Simulation summary

[PET-MAD-S 1.6 (machine-learned potential)] InSc2YN4 (#12): conventional cell volume = 200.1 Å³, number of atoms in the cell = 16
[DFT-HSE06] ZnBa2 (#140): volume of the conventional unit cell = 545.1 Å³, number of atoms in the cell = 12
[r2SCAN+rVV10] Al3Si4Sb3 (#44): conventional cell volume (Z = 2) = 504.6 Å³, volume per atom = 25.23 Å³
[DFT-PBE] Ba2HgZnO4 (P4/mmm): unit cell volume (8 atoms) = 154.7 Å³